| crystal | space group | system | method | remark | result | measured |
|---|---|---|---|---|---|---|
| Mg3 Sr1 | R-3m | - | r²SCAN | - | interband imaginary permittivity ε″ at 3 eV 4.8; interband imaginary permittivity ε″ at 5 eV 1.5 | - |
| P63/mmc Mo2GaC(0001) on Cmc21 Si2N2O(110) | - | - | r2SCAN+rVV10 | this method failed a lab check: work of separation | interface separation energy 2.60 J m-2 | - |
| tetragonal yttrium niobate | I4₁/a | Zr incorporated on the Y sublattice | r2SCAN with HSE06 band edges | further charges may be stable | emission linewidth at room temperature for hole capture by the 0 charge state 0.65 eV | - |
| CrF5 | Pbcm | neutral Cr vacancy, Cr-rich | r2SCAN+U+rVV10 | - | total moment difference (final − initial) 0.0 μB | - |
| Ag1 Ba1 F1 S1 | P4/nmm | - | r²SCAN | without LO-TO splitting | maximum zone-center phonon frequency (no LO-TO splitting) 293 1/cm | - |
| ordered Zr₀.₂₅Ti₀.₇₅O₂ | Pm | - | HSE06+BSE | - | binding energy of the lowest zero-momentum exciton 0.525 eV; energy of the lowest optically active exciton 3.720 eV; BSE refractive index at 589 nm 2.469 | - |
| CdF2 | Pnma | - | PBEsol | - | shear modulus (VRH average) 26.44 GPa; E_VRH 71.93 GPa; ν_H 0.360; polycrystalline longitudinal sound velocity 4.187 km/s; v_t (polycrystal) 1.958 km/s; θ_D from the mean sound velocity 286.1 K | CdF2 (CaF2 type, Fm-3m): Debye temperature 317 K (298 K, diffraction, X-ray Debye-Waller factors); CdF2 (Fm-3m): shear modulus 33 GPa; CdF2 (fluorite, Fm-3m): Poisson's ratio 0.358 (295 K, Hill average of single-crystal constants, ultrasonic pulse), longitudinal speed of sound 4.838 km/s (295 K, Hill average of single-crystal constants, ultrasonic pulse), transverse speed of sound 2.26 km/s (295 K, Hill average of single-crystal constants, ultrasonic pulse) |
| Ga5N2As3 | R3m | at 9 GPa | MACE-MPA-0 (machine-learned potential) | - | mean atomic volume 16.9 Å³ per atom | - |
| Fe2 Rh1 V1 | P4/mmm | - | r²SCAN | - | principal EFG component V_zz at the V site 0.55 ×10²¹ V/m²; η of the EFG at V 0.00; magnitude of the V quadrupole coupling constant 0.690 MHz; highest V NQR frequency 0.148 MHz; principal EFG component V_zz at the Fe site -0.93 ×10²¹ V/m²; η of the EFG at Fe 0.18 | - |
| Pt0.857W0.143Se2 | P-3m1 | random alloy | r2SCAN+rVV10 | - | average Pt–Se nearest-neighbor distance 2.52 Å; average W–Se nearest-neighbor distance 2.57 Å | - |
| Li3NbO4 | I-43m | interstitial Li | DD-RSH-CAM | further charges may be stable | ε(0/1+) − E_v 5.83 eV; E_c − ε(0/1+) 1.54 eV | - |
| Y2Rh2Ga | Immm | - | r²SCAN | - | number of electrons in occupied 4p states per Ga atom 2.2; occupied Ga 4p band center relative to the Fermi level -3.01 eV | - |
| Ge1 N2 O1 Si1 | P2₁ | - | r²SCAN | - | dominant Raman mode frequency 226 1/cm; strongest Raman peak area as % of total spectral area 34; scattering efficiency of the strongest Raman line 100 ×10⁻⁹ per cm per sr; Raman scattering efficiency dS/dΩ summed over all modes 300 ×10⁻⁹ per cm per sr; average high-frequency dielectric constant ε_∞ 3.48 | - |
| Ce4 N2 Se3 | Pnma | - | HSE06 | - | calculated VBM–CBM gap 1.75 eV | - |
| Ge2 S2 Te1 | Cc | absolute temperature 300 K | r2SCAN+rVV10 | - | lattice thermal conductivity κ_L 0.70 W/m-K; lattice thermal conductivity without isotope scattering 0.70 W/m-K; polycrystalline lattice thermal conductivity (100 nm grain size) 0.57 W/m-K; lattice component of thermal diffusivity 0.59 mm²/s; C_V per unit volume 1.18 MJ/(m³ K); heat-capacity-weighted relative anharmonic linewidth (% of phonon frequency) 3.0 | - |
| Ba2 Fe2 Li1 N3 | C2/c | - | PBEsol+DMFT at 600 K | - | smaller of the magnetic-ion shares of the valence and conduction band edge states in DMFT, taken as 0 when no gap exists or a wide band sets it 0.00 % | - |
| Cu2 In1 Rh1 | I-4m2 | - | PBEsol | - | calculated VBM–CBM gap 0.00 eV | - |
| Cd1 Hf1 N2 | R-3m | -0.8% equibiaxial strain in (0001) | PBEsol | without LO-TO splitting | maximum zone-center phonon frequency (no LO-TO splitting) 606 1/cm | - |
| LaSF | P63/mmc | neutral F vacancy, 24-atom cell | r²SCAN | - | net spin magnetisation per cell 0.926 μB; maximum site-projected spin moment 0.044 μB | - |
| Hf5 Rh1 Sb2 | I4/mcm | - | r²SCAN | - | calculated band gap including spin-orbit coupling 0.00 eV | - |
| O12 Se1 Tl6 | R-3 | - | r²SCAN | - | principal EFG component V_zz at the Tl site -36.2 ×10²¹ V/m²; η of the EFG at Tl 0.07; principal EFG component V_zz at the Se site 0.13 ×10²¹ V/m²; η of the EFG at Se 0.00 | - |
| In3 Pd1 Sc12 | P4/mmm | - | r²SCAN | - | magnetization M 0.34 μ_B/atom | - |
| Ca1 Pd1 | Pm-3m | - | BEEF-vdW | - | mean atomic volume 22.8 Å³ per atom | - |
| CuBeGaSe3 | C2221 | - | HSE06 | - | calculated lowest direct bandgap 2.15 eV | - |
| Zr3TaFe8 | R3m | - | r²SCAN | - | abs(m_spin) on Ta (SOC) 0.71 μB; abs(m_spin) on Fe (SOC) 2.47 μB; total spin mag. moment incl. SO coupling 14.67 μB per formula unit | - |
| In6PAs4Sb | P3m1 | - | TPSSh | - | calculated VBM–CBM gap 0.31 eV | - |
| Cs2 Ge1 Se3 | C2/m | - | r2SCAN+rVV10 | - | theoretical density 4.31 g cm⁻³; E_hull (compound itself excluded from the hull) -33 meV per atom; cohesive energy 3.36 eV per atom | Cs2 Ge1 Se3 (monoclinic): density 4.248 g/cm³ (calculated from X-ray cell) |
| SrIn2RuO6 | P21/c | - | r²SCAN | - | mean atomic volume 12.6 Å³ per atom | - |
| La1 N1 O2 Zr1 | Pmma | at the lattice parameters of LaTiNO₂ | r²SCAN | doubtful | hole conductivity effective mass (directional harmonic mean) 0.570 m0 | - |
| Y166 | P6/mmm | - | r²SCAN | - | number of electrons in occupied 5p states per Sn atom 3.0; occupied Sn 5p band center relative to the Fermi level -3.26 eV | - |
| Co1 H6 K1 Zn1 | P312 | - | r²SCAN | - | min. optical phonon freq. at Γ (imag. as negative) 88.82 1/cm | - |
| ordered Cd₀.₅Zn₀.₅Se | Pmn2₁ | - | r2SCAN+rVV10 | - | E_hull 17 meV per atom; cohesive energy 2.86 eV per atom; theoretical density 5.52 g cm⁻³ | - |